With r2SCAN+U, we obtain for Li11Co6O16(O2) in P1 (remark: the magnetic order is undecided) a net moment per formula unit of 0.00 μB.
With PBEsol, we obtain for the Cr-Co compound Cr₃Co₄ in I4/mmm (remark: doubtful: it relaxed to a cell whose proportions differ from the given one's by over 8%; another spin order may be lower) a net moment per formula unit of 5.08 μB.
With r2SCAN, we obtain for BaCuScTe₃ (barium copper scandium telluride) in Cmcm a net moment per formula unit of 0.00 μB.
Calculations on Na2Ag3F8 in P-1 with r2SCAN yield a net moment per formula unit of 0.00 μB.
With optB86b-vdW, we obtain for MgHg2Se3 in P3m1 a net moment per formula unit of 0.00 μB.
Calculations on CdP2 in I4122 with PBE yield a net moment per formula unit of 0.00 μB.
With r2SCAN, we obtain for NbCuGe (niobium copper germanide) in P4/nmm a net moment per formula unit of 0.00 μB.
Calculations on the Al-Mo-W-Co compound Al₆MoWCo₄ in I4/mmm with PBEsol yield a net moment per formula unit of 0.00 μB.
Calculations on Li₃V₄FeO₁₂ (lithium vanadium iron oxide) in C2 with r2SCAN (remark: other calculations of this phase find no net moment) yield a net moment per formula unit of 3.0 μB.
Calculations on Sr₂BiPtO₆ (strontium bismuth platinum oxide) in C2/m with r2SCAN yield a net moment per formula unit of 0.00 μB.
Calculations on the Ta-Mo-Co-Ni compound TaMo₂Co₈Ni in Pmm2 with PBEsol yield a net moment per formula unit of 0.00 μB.
With r2SCAN+U, we obtain for NaV2O4 in Pmmn a net moment per formula unit of 3.00 μB.
With r2SCAN, we obtain for AuAs in P42/mmc a net moment per formula unit of 0.00 μB.
Calculations on EuMg₂Sb₂ (europium magnesium antimonide) in P3̄m1 with r2SCAN+rVV10 (remark: in its own antiferromagnetic order) yield a net moment per formula unit of 0.00 μB.
Calculations on GaCrS₂ (gallium chromium sulfide) in R3m with r2SCAN+rVV10 yield a net moment per formula unit of 3.02 μB.
Calculations on ThRh₂Si (thorium rhodium silicide) in Cmcm with r2SCAN yield a net moment per formula unit of 0.00 μB.
With optB86b-vdW, we obtain for AgBiTi₂O₆ (silver bismuth titanium oxide) in R3 a net moment per formula unit of 0.00 μB.
With r2SCAN, we obtain for Sc5HfC4 in C2/m a net moment per formula unit of 1.08 μB.
Calculations on TaV₃O₆ (tantalum vanadium oxide) in R3 with r2SCAN+U+rVV10 yield a net moment per formula unit of 2.0 μB.
With HSEsol, we obtain for the Mn-Fe-Pt-Ni compound Mn₂Fe₃Pt₂Ni₃ in P4mm (remark: not the ground state) a net moment per formula unit of 21.46 μB.
Calculations on LiFeO2 in I41/amd with PBE yield a net moment per formula unit of 0.00 μB.
With r2SCAN, we obtain for Sc₄C₅ (scandium carbide) in Pbam a net moment per formula unit of 0.00 μB.
Calculations on Cl4 O3 Se2 in P3 with r2SCAN+D4 yield a net moment per formula unit of 0.00 μB.
With PBEsol, we obtain for Li2AuSn in F-43m a net moment per formula unit of 0.00 μB.
With r2SCAN+U, we obtain for Cr5V3O16 in C2 a net moment per formula unit of 13.00 μB.
Calculations on Au1 Na3 Po2 in R3̄c with r2SCAN+rVV10 yield a net moment per formula unit of 0.00 μB.
Calculations on Na5 S8 Sb1 W1 in P4̄ with r2SCAN yield a net moment per formula unit of 0.00 μB.
Calculations on the Ni-Pd-Zn compound NiPd₆Zn₂ in P4₂/mnm with r2SCAN yield a net moment per formula unit of 1.29 μB.
With r2SCAN, we obtain for VMn₂C₂ (vanadium manganese carbide) in Cmcm a net moment per formula unit of 0.00 μB.
Calculations on CsOs3O9 in P6/mmm with r2SCAN yield a net moment per formula unit of 0.00 μB.
With r2SCAN, we obtain for N2 O3 Zr3 in Cmcm a net moment per formula unit of 0.00 μB.
With r2SCAN, we obtain for BaLa₅Al₂N₂ (barium lanthanum aluminum nitride) in P4/mmm a net moment per formula unit of 0.00 μB.